Pd7Bi2Se2 (C2/m) was studied in r2SCAN meta-GGA, where its bismuth electric field gradient (V_zz) equals -44.9 ×10²¹ V/m², its η of the EFG at Bi equals 0.03, its magnitude of the Bi quadrupole coupling constant equals 458 MHz, its highest pure quadrupole resonance frequency of bismuth equals 76.3 MHz, its selenium electric field gradient (V_zz) equals -18.2 ×10²¹ V/m² and its η of the EFG at Se equals 0.32.
Within HSE06 hybrid DFT, a Ge(Cu) center in chalcopyrite CuGaTe2 (I-42d, #122) (site fraction 1/16) (remark: doubtful: it includes the strain energy of another functional's geometry) is found to have a substitutional energy of 2.77 eV.
YSbOSe2 (P4/nmm, #129) was studied in r2SCAN+rVV10, where its 4d orbital population per Y atom (occupied states) equals 1.3, its centroid of the occupied Y 4d PDOS (E_F = 0) equals -4.20 eV, its 5s orbital population per Sb atom (occupied states) equals 1.8, its centroid of the occupied Sb 5s PDOS (E_F = 0) equals -9.30 eV, its 5p orbital population per Sb atom (occupied states) equals 2.2 and its centroid of the occupied Sb 5p PDOS (E_F = 0) equals -4.20 eV.
Within r2SCAN+SOC, electron transport in BiO2 (C2/c, #15) is found to have a maximum PF/τ at 300 K of 8.2 ×10¹⁰ W/(m K² s), a maximum PF/τ at 600 K of 19 ×10¹⁰ W/(m K² s) and a maximum PF/τ at 900 K of 29 ×10¹⁰ W/(m K² s).
Ba2LaF8 (Immm) was studied in r2SCAN meta-GGA, where its magnitude of the La quadrupole coupling constant equals 54.9 MHz and its highest pure quadrupole resonance frequency of lanthanum equals 11.7 MHz.
Within r2SCAN+rVV10, C14H5AsO5S2W (P-1) is found to have an avg. Bader vol. (W) of 14.0 Å³, an avg. Bader vol. (H) of 6.5 Å³, an avg. Bader vol. (C) of 11.3 Å³, an avg. Bader vol. (As) of 21.5 Å³, an avg. Bader vol. (O) of 19.8 Å³ and an avg. Bader vol. (S) of 25.0 Å³.
Ba2MgIr2Ga (Ibam, #72) was studied in r2SCAN meta-GGA, where its Drude plasma energy ħΩ_p equals 2.73 eV, its Fermi velocity v_F (rms) equals 4.51 ×10⁵ m/s, its figure of merit ρ_0λ equals 33.8 ×10⁻¹⁶ Ω m², its minimum plasma frequency equals 1.45 eV, its maximum Drude plasma frequency equals 3.42 eV and its product of resistivity and electron mean free path along the most favourable axis equals 23.4 ×10⁻¹⁶ Ω m².
Within PBEsol on HSE06 bands+SOC, holes in α-quartz GeO2 (P3121, #152) (remark: At their thermal speed the carriers would travel less than 0.5 nm between collisions, so transport in bands, which the calculation assumes, doesn't hold) is found to have a conductivity effective mass m*_a (300 K) of 11 m_0 and a conductivity effective mass along the c axis at 300 K of 4.1 m_0.
Ca2TiMoO6 (P-1, #2) was studied in r2SCAN+U, where its antiferromagnetic transition temperature equals 98 K, its magnetic transition temperature (MFA) equals 219 K, its T_CW equals 120 K, its bandwidth of the spin-wave dispersion equals 111 meV, its maximum magnon propagation speed equals 13 km/s and its lowest magnon propagation speed equals 3.7 km/s.
Within r2SCAN+rVV10, Al6C3N2 (R-3m, #166) is found to have a modulus of elasticity in shear of 126 GPa and a Young's modulus (Y) of 308 GPa.
Sc(Hf)-Sr(Hf) in m-HfO2 was studied in PBE0 (remark: the host may rearrange around Sc_Hf–Sr_Hf(-1)), where its transition level (3−/−) above E_v equals 2.07 eV.
Within r2SCAN+rVV10, 54ZrO2–27HfO2–19TiO2 glass (mol%) (remark: a learned potential made the glass) is found to have a dens. of 6.28 g/cm³.